Compound & Symmetry & System & Theory & Remark & Result \\
\hline
TlCdVCl$_6$ & #15 & - & r2SCAN+U+rVV10 shifted to the HSE06 gap & - & RI (long-wavelength limit) 1.87; high-frequency dielectric constant 3.51; 589 nm refractive index 1.94; birefringence Δn at long wavelengths 0.030; birefringence Δn at 589 nm 0.051; threshold energy for direct absorption of 1 per micrometer 2.73 eV \\
Zr$_2$V$_3$Ni & #194 & - & r2SCAN meta-GGA & - & shear modulus G 54 GPa; Young's modulus of elasticity 142 GPa \\
La2Rh4ZnAs3 & P-4m2 & - & r2SCAN meta-GGA & - & average Bader volume of La 20.6 Å3; average Bader volume of Rh 18.8 Å3; average Bader volume of Zn 13.1 Å3; average Bader volume of As 18.0 Å3 \\
PbS & #62 & electrons & HSE06 with spin–orbit coupling & - & S (300 K, doping 1e+18 cm⁻³) -436 uV/K; S (300 K, doping 1e+19 cm⁻³) -250 uV/K; S (300 K, doping 1e+20 cm⁻³) -105 uV/K; S (300 K, doping 1e+21 cm⁻³) -56 uV/K \\
CaTi2Ir2 & I4/mmm & at 5 GPa & r2SCAN+SOC & - & density of states within about 0.2 eV of the Fermi energy 0.658 states/eV per atom \\
5H-BaCrO$_3$ & - & - & SevenNet-0 (machine-learned potential) & not the ground state & lowest optical phonon frequency at Γ (imaginary shown as negative) -69.57 cm⁻¹ \\
C$_{22}$H$_{12}$N$_2$ & #14 & - & r2SCAN+rVV10 & - & average Bader volume of C 10.6 Å3; average Bader volume of H 6.5 Å3; average Bader volume of N 17.2 Å3 \\
Mg$_6$ZnBi & #38 & - & r2SCAN meta-GGA & - & reflectivity at 450 nm 82 %; reflectivity at 550 nm 82 %; reflectivity at 633 nm 81 %; reflectivity at 650 nm 81 % \\